First-principles data

| formula | space group | case | functional | remark | result | lab value |
|---|---|---|---|---|---|---|
| Fe4Hf3As4 | Pm | - | r2SCAN | - | N(E_F) 0.27 per eV per atom | - |
| Rb2RuI6 | Fm-3m | - | PBEsol+DMFT | - | maximum PM-phase persistent d-shell moment 1.824 μ_B; largest unscreened (instantaneous) d-shell local moment 2.190 μ_B | - |
| Cs2GeH4 | P21/m | - | r²SCAN+rVV10 | - | convex hull distance ΔE_hull 74 meV atom⁻¹; cohesive energy 2.31 eV/atom; crystallographic density D_x 2.90 g/cm^3 | - |
| Sn2Au3Sb | C2/c | - | r2SCAN | - | number of electrons in occupied 5d states per Au atom 9.6; centroid of the occupied Au 5d PDOS (E_F = 0) -4.93 eV; number of electrons in occupied 5s states per Sn atom 1.7; centroid of the occupied Sn 5s PDOS (E_F = 0) -7.02 eV; number of electrons in occupied 5p states per Sn atom 2.6; centroid of the occupied Sn 5p PDOS (E_F = 0) -3.37 eV | - |
| Mn2WSi | Fm-3m | - | r2SCAN | - | Fermi-level density of states g(E_F) in the presence of SOC 0.23 per eV per atom; spin-orbit-corrected cohesive energy E_coh 4.80 eV/atom | - |
| PdBiKCl6 | P312 | - | r²SCAN+rVV10 | - | atomic volume 29.3 Å3/atom | - |
| Y6O | Pnma | - | r2SCAN | - | N(E_F) 0.74 per eV per atom | - |
| Zn2BaO3 | Immm | - | rigid-ion Morse (force field) | doubtful: it relaxed to a cell whose proportions differ from the given one's by over 8% | atomic volume 12.9 Å3/atom | - |
| Ga2Mn5V | I4/mmm | - | r2SCAN | - | atomic volume 14.3 Å3/atom | - |
| UAsS | P4/nmm | - | r2SCAN | - | magnetic moment at the U site 2.39 μ_B; magnetic moment at the S site -0.04 μ_B | ordered moment = 1.2 μB (ZrSiS type, for U) |
| ZrHf2C2N | P3m1 | - | r2SCAN | - | density of electronic states g(E) within roughly 0.2 eV on either side of the Fermi level 0.156 states/eV per atom | - |
| MgCu2K3F9 | P4/nbm | - | HSE06 | - | calculated band gap 4.37 eV | - |
| CuSr2O2Br | R-3m | Cu-on-Sr antisite | r²SCAN with HSE06 band edges | - | ZPL of the conduction-band-to-defect transition (initial charge state 0) 2.37 eV; reorganization energy for electron capture by the q = 0 defect 1.07 eV; ⟨ħω⟩ (e⁻ capture, initial q = 0) 33 meV; classical barrier for nonradiative electron capture in the 0 charge state 0.40 eV; E_em (radiative e⁻ capture, initial charge 0) 1.31 eV; full width at half maximum of the emission band at 300 K for electron capture at charge 0 0.59 eV | - |
| Ti3CTe3 | P2_1/m | - | r²SCAN+rVV10 | - | average Bader charge of Ti 1.50 e; average Bader charge of C -2.14 e; average Bader charge of Te -0.79 e | - |
| AuInS2 | P21 | - | r²SCAN+rVV10 | - | heat of formation -0.45 eV/atom | - |
| PuPaNa2S4 | P2/m | - | r2SCAN | - | d_NN(Pa–S) 2.76 Å; d_NN(Pu–S) 2.83 Å; d_NN(Na–S) 2.89 Å | - |